Computed values

r2SCAN+rVV10 gives monoclinic Ba₂ZnSbP [P2₁/m] a vibrational entropy (50 K) of 38.5 J/(mol K), a vibrational entropy (100 K) of 93.5 J/(mol K), a vibrational entropy (200 K) of 167.0 J/(mol K), a vibrational entropy (298 K) of 214.0 J/(mol K), a vibrational entropy (600 K) of 299.5 J/(mol K) and a vibrational entropy (1000 K) of 363.0 J/(mol K).

r2SCAN gives Sc3MgIr2 [P4/mmm] an energy above hull of 31 meV/atom, a cohesive energy of 5.46 eV/atom, a states at Fermi level of 0.37 per eV per atom, an unenhanced Sommerfeld coefficient of 5.16 mJ/(mol K²), a density of 7.76 g/cm³ and a formation energy with spin-orbit coupling of -0.777 eV/atom.

PBEsol predicts that RbSbO2 [C2/c] has a lowest optical phonon at the zone centre (negative if imaginary) of 53.97 cm⁻¹, a mean linear thermal expansion coefficient at 300 K of 33.54 10⁻⁶/K, a mean Grüneisen parameter at 300 K of 1.155, a heat capacity at constant pressure at 300 K of 88.32 J/(mol K) and an entropy at 298.15 K of 126.44 J/(mol K).

r2SCAN gives tetragonal Mn₄Ni₁₅Al [P4/mmm] an energy above hull of 2 meV/atom, a cohesive energy of 4.56 eV/atom, a states at Fermi level of 0.45 per eV per atom, an unenhanced Sommerfeld coefficient of 21.4 mJ/(mol K²) and a density of 8.41 g/cm³.

r2SCAN gives orthorhombic Mg₆Rh₅Sn [Immm] an energy above hull of 68 meV/atom, a cohesive energy of 3.87 eV/atom, a states at Fermi level of 0.25 per eV per atom, an unenhanced Sommerfeld coefficient of 7.1 mJ/(mol K²), a density of 6.91 g/cm³ and a formation energy with spin-orbit coupling of -0.475 eV/atom.

r2SCAN predicts that orthorhombic Sc₂Cu₃ [Fdd2] has an energy above hull of 58 meV/atom, a cohesive energy of 4.14 eV/atom, a states at Fermi level of 0.78 per eV per atom, an unenhanced Sommerfeld coefficient of 9.25 mJ/(mol K²) and a density of 5.77 g/cm³.

PBEsol+DMFT predicts that TiRu2NiSi2 [P4mm] has an electronic heat capacity coefficient γ of 7.422 mJ/(mol K²).

PBEsol gives tetragonal NaLiS [P4/nmm] an entropy at 298.15 K of 78.03 J/(mol K).